According to HSE06, orthorhombic MgZn3O4 (space group Pmn21, no. 31) (carriers: both) has a HSE06 hole effective mass along the lightest direction of 2.09 mₑ, a maximum effective mass of holes over all directions with the HSE06 hybrid functional of 2.93 mₑ, an assured valence-band density of states effective mass at the HSE06 level of 3.45 mₑ, a valence band complexity factor N_v*K* from HSE06 of 1.6, an assured hole complexity factor calculated with the HSE06 hybrid functional of 1.6 and a HSE06 minimum direct VB1–VB2 splitting near the VBM of 0.02 eV.